DFT results

trigonal AgAlS2 [#156] / SCAN+rVV10 / conventional cell volume (Z = 1): 72.19 Å³